* arsenopyrite-type RuSSb: r2SCAN+rVV10 unit cell volume 219.8 Å³, number of formula units Z 4, volume per atom 18.32 Å³
* triclinic Al4Be3O9 (P1): HSE06 unit cell volume (Z = 4) 516.5 Å³
* Li2BiVS6 (R-3): PBEsol unit cell volume (hexagonal axes, Z = 3) 575.7 Å³
* Ba2CaUO6 (Fm-3m): r2SCAN+U unit cell volume 658.4 Å³, number of formula units Z 4
* Sc2Se (P63/mmc): r²SCAN unit cell volume (6 atoms) 135.6 Å³, volume per atom 22.60 Å³
* tetragonal AgCuMgSe4Si (I-4): HSE06 unit cell volume 379.7 Å³, number of formula units Z 2
* cubic Ge5Sn3 (P-43m): r²SCAN unit cell volume 218.1 Å³, number of formula units Z 1
* MgZn2O3 (Immm): MACE-MPA-0 (machine-learned potential) unit cell volume (Z = 2) 120.0 Å³